Task: estimate the r2SCAN result for monoclinic Ba3FeSi2O8 (C2/m, monoclinic).
Answer: total spin moment per formula unit 0.00 μB

Task: estimate the r²SCAN+U+rVV10 result for layered perovskite strontium orthotitanate.
Answer: net moment per formula unit 0.00 μB